{"compound": "Ba2LaZrO6", "space_group": "C2/m", "method": "r2SCAN meta-GGA", "ΔE_hull [meV/atom]": 127, "E_coh per atom [eV/atom]": 6.26, "density of states at the Fermi energy [per eV per atom]": 0.66, "bare electronic specific heat coefficient γ [mJ/(mol K²)]": 15.6, "density [g/cm³]": 5.93}
{"compound": "Li4Ce3ZrSe8", "space_group": "R-3m", "method": "r2SCAN meta-GGA", "ΔE_hull [meV/atom]": 45, "E_coh per atom [eV/atom]": 4.55, "density of states at the Fermi energy [per eV per atom]": 0.21, "bare electronic specific heat coefficient γ [mJ/(mol K²)]": 7.8, "density [g/cm³]": 5.02}
{"compound": "LiPb2OsO6", "space_group": "I4/m", "method": "r2SCAN meta-GGA", "ΔE_hull [meV/atom]": 0.0, "E_coh per atom [eV/atom]": 4.60, "density of states at the Fermi energy [per eV per atom]": 0.21, "bare electronic specific heat coefficient γ [mJ/(mol K²)]": 4.9, "density [g/cm³]": 9.49, "E_form (SOC) [eV/atom]": -1.296}
{"compound": "amorphous Al27.2Y12.8O60", "method": "r²SCAN+rVV10", "remark": "a learned potential made the glass", "lattice vibrational entropy at 300 K [k_B per atom]": 1.92, "zero-point vibrational energy [meV/atom]": 81.0}
{"compound": "RbAuPb2", "space_group": "Cmcm", "system": "element: Au", "method": "a learned potential, harmonic, on a structure that the potential relaxed and DFT didn't", "edge ratio ν_high/ν_low of the lowest-lying vibrational band gap predicted by an ML potential (1 for a gapless spectrum)": 1, "ZPE (MLIP) [meV/atom]": 13.2, "vibrational entropy at 298 K from a machine-learning potential [J/(mol K)]": 216.8, "MLIP-predicted mean gold phonon frequency [cm⁻¹]": 70, "rms displacement of Au along one axis at 298 K from a machine-learned potential [angstrom]": 0.137}
{"compound": "Mn2Ru3Ga", "space_group": "Cmmm", "method": "r2SCAN meta-GGA", "ΔE_hull [meV/atom]": 31, "E_coh per atom [eV/atom]": 4.93, "density of states at the Fermi energy [per eV per atom]": 0.70, "bare electronic specific heat coefficient γ [mJ/(mol K²)]": 9.96, "density [g/cm³]": 9.99}
{"compound": "VZn2Ga", "space_group": "P4/mmm", "method": "PBEsol+DMFT", "Sommerfeld parameter γ [mJ/(mol K²)]": 4.468}
{"compound": "In5Bi3", "space_group": "I4/mcm", "method": "r²SCAN+rVV10", "ΔE_hull [meV/atom]": 54, "E_coh per atom [eV/atom]": 2.58, "density of states at the Fermi energy [per eV per atom]": 0.49, "bare electronic specific heat coefficient γ [mJ/(mol K²)]": 9.20, "density [g/cm³]": 8.85, "E_form (SOC) [eV/atom]": 0.007}
{"compound": "Hf3Mo", "space_group": "Immm", "method": "r2SCAN meta-GGA", "ΔE_hull [meV/atom]": 47, "E_coh per atom [eV/atom]": 6.19, "density of states at the Fermi energy [per eV per atom]": 0.83, "bare electronic specific heat coefficient γ [mJ/(mol K²)]": 7.84, "density [g/cm³]": 12.86, "E_form (SOC) [eV/atom]": -0.017}
{"compound": "Sr3RhO5", "space_group": "P4/mbm", "method": "PET-OMat, harmonic, on a structure that the potential relaxed and DFT didn't", "edge ratio ν_high/ν_low of the lowest-lying vibrational band gap predicted by an ML potential (1 for a gapless spectrum)": 1.12, "ZPE (MLIP) [meV/atom]": 48.0, "vibrational entropy at 298 K from a machine-learning potential [J/(mol K)]": 234.9}
{"compound": "Sc4TiIn5 (110) surface", "space_group": "P4/mmm", "system": "6.6 Å thick", "method": "PBEsol+DMFT", "Sommerfeld parameter γ [mJ/(mol K²)]": 38.98}
{"compound": "CoSc3O6", "space_group": "R-3", "method": "r²SCAN, harmonic, at constant volume", "harmonic heat capacity at 298 K by r2SCAN [J/(mol K)]": 183}